At the DFT-PBEsol level, ZnSiN2 in No. 166 (-1.5% uniaxial strain parallel to [1-100]) shows a length of lattice vector c of 14.91 Å, a theoretical density of 5.965 g/cc, a mean nearest-neighbour distance of 1.959 Å, a shortest Si–X distance (X in the first shell) of 1.891 Å, a longest Si–X distance (X = first-shell neighbor) of 1.917 Å and an average strain perpendicular to the loading direction of 0.309 %.

According to DFT-PBE, an O atom occupying a Cl lattice site (O_Cl) (next to 2 Cr) in MnCrTl2Cl6 in No. 123 (x_O = 16.7%) has a length of lattice vector c of 10.29 Å, an avg. dopant–NN distance (2 neighbors) of 2.190 Å and a ΔV_atom/V_atom of -9.659 %.

According to DFT-PBEsol, a Bi atom occupying a Sn lattice site (Bi_Sn) in ZnSnSeTe in No. 160 (substituted fraction x = 1/7) (remark: doubtful) has a length of lattice vector c of 20.39 Å and a ΔV_atom/V_atom of -1.034 %.

At the DFT-PBE level, LiMg in P-6m2 (+0.75% biaxial strain in the (10-10) plane) shows a length of lattice vector c of 5.104 Å, a theoretical density of 1.210 g/cc, a mean nearest-neighbour distance of 3.104 Å, a shortest Li–X distance (X in the first shell) of 3.104 Å, a longest Li–X distance (X = first-shell neighbor) of 3.138 Å and a lattice strain Δd/d_0 of the (10-10) planes of -0.691 %.

At the DFT-PBE level, Ru4GeSi3 in No. 146 (under biaxial strain of +4.5% in the (11-20) plane) shows a length of lattice vector c of 8.724 Å, a theoretical density of 8.066 g/cc, a mean nearest-neighbour distance of 2.412 Å, a shortest Ge–X distance (X in the first shell) of 2.500 Å, a longest Ge–X distance (X = first-shell neighbor) of 3.133 Å and a lattice strain Δd/d_0 of the (11-20) planes of -2.915 %.